Compound & Symmetry & Theory & Formation energy from the elements [eV atom⁻¹] \\
\hline
Na3ScCl6 & R-3 & r²SCAN & -2.24 \\